First-principles data

ScInS₂ (R3̄m) was studied in DFT (r2SCAN), where its weight loss as sulfur in the first decomposition step equals 7.2 %.